First-principles data

## Sc2GaN3 (space group P-3m1)
PET-MAD-S 1.6 (machine-learned potential) results
conventional cell volume: 63.79 Å³
number of formula units Z: 1
volume per atom: 10.63 Å³

## HfPt2S5Se (space group P3m1)
rVV10 results
conventional cell volume (Z = 1): 188.3 Å³

## TlCu(SO4)(OH) (space group P21/m)
r²SCAN+rVV10 results
conventional cell volume (18 atoms): 225.4 Å³

## Ag20Bi3RhF32 (space group I-42m)
r²SCAN results
conventional cell volume: 1630 Å³
number of atoms in the cell: 112

## orthorhombic MgSiO3 perovskite
HSE results
conventional cell volume (Z = 4): 161.7 Å³

## BeGeAs2 (space group I-42d)
PET-OMAD-S (machine-learned potential) results
conventional cell volume: 313.7 Å³
number of formula units Z: 4

## SnGeO3 (space group R-3)
r²SCAN+rVV10 results
conventional cell volume (hexagonal axes, 30 atoms): 439.2 Å³

## MnFe3Se4 (space group P-42m)
r²SCAN results
remark: doubtful
conventional cell volume: 179.1 Å³
number of formula units Z: 1

## inverse spinel NiMn2O4 (space group Imma)
PBE+U results
conventional cell volume (Z = 4): 311.1 Å³

## ordered InP0.4As0.4Sb0.2 (space group Imm2)
GGA-PBEsol results
conventional cell volume: 564.5 Å³
number of atoms in the cell: 20

## InP (space group R-3m)
GGA-PBE results
conventional cell volume (hexagonal axes): 320.3 Å³
number of atoms in the cell: 12

## Ta2NiO4Se2 (space group C2/c)
r²SCAN results
conventional cell volume: 561.6 Å³
number of atoms in the cell: 36

## ScZrRuIr (space group F-43m)
DFT-LDA results
conventional cell volume (Z = 4): 259.2 Å³
volume per atom: 16.20 Å³

## ErMnCo4 (space group F-43m)
GGA-PBEsol results
conventional cell volume (24 atoms): 313.2 Å³
volume per atom: 13.05 Å³

## Re2ZnAl (space group P4/mmm)
GGA-PBEsol results
conventional cell volume (4 atoms): 57.01 Å³
volume per atom: 14.25 Å³

## Bi3Sb (space group Cm)
GGA-PBE results
conventional cell volume (8 atoms): 284.5 Å³
volume per atom: 35.56 Å³

## CaAgNiP2 (space group I-4m2)
GGA-PBEsol results
conventional cell volume (Z = 2): 159.5 Å³

## Cs2PtC2 (space group P-3m1)
r²SCAN+rVV10 results
conventional cell volume: 143.1 Å³
number of formula units Z: 1

## Pd3In2 (space group R-3m)
vdW-DF-C09 results
conventional cell volume (hexagonal axes, 15 atoms): 256.2 Å³

## HfSn2 (space group Cmcm)
HSE results
conventional cell volume (Z = 4): 271.5 Å³
volume per atom: 22.62 Å³

## Hf2N2Te (space group P63/mmc)
r²SCAN results
conventional cell volume (Z = 2): 170.4 Å³

## ZnS (space group P3m1)
Stillinger-Weber (force field) results
conventional cell volume: 553.1 Å³
number of atoms in the cell: 28

## Sr2ZrSnO6 (space group P4mm)
MACE-MPA-0+D3(BJ) (machine-learned potential) results
conventional cell volume: 140.7 Å³
number of atoms in the cell: 10
volume per atom: 14.07 Å³

## RbHoO2 (space group R-3m)
r²SCAN results
conventional cell volume (hexagonal axes): 202.1 Å³
number of formula units Z: 3
volume per atom: 16.84 Å³

## ordered In0.8Ga0.2Sb (space group R3m)
GGA-PBEsol results
conventional cell volume (hexagonal axes, 30 atoms): 1003 Å³

## CaFe2O4-type SrSm2O4
HSE results
conventional cell volume: 434.8 Å³
number of formula units Z: 4
volume per atom: 15.53 Å³

## RbCsAu4P2 (space group I-4m2)
PET-OMat-S (machine-learned potential) results
conventional cell volume: 551.4 Å³
number of formula units Z: 2
volume per atom: 34.46 Å³

## chalcopyrite AgGaS2
PBE+D3 results
conventional cell volume (Z = 4): 340.2 Å³
volume per atom: 21.26 Å³

## Be3CdHg3S7 (space group R3m)
GGA-PBEsol results
conventional cell volume (hexagonal axes): 845.2 Å³
number of formula units Z: 3

## Mg2ScSn (space group P4/mmm)
r²SCAN results
conventional cell volume: 86.69 Å³
number of atoms in the cell: 4

## NbSnS2Se2 (space group P-3m1)
vdW-DF2 results
conventional cell volume (Z = 1): 152.2 Å³
volume per atom: 25.37 Å³

## MoAs (space group I41md)
GGA-PBE results
conventional cell volume: 133.2 Å³
number of atoms in the cell: 8